According to G0W0@r2SCAN, orthorhombic beryllium silicon nitride (Pna21, orthorhombic) has a bandgap calculated with G0W0 of 7.40 eV.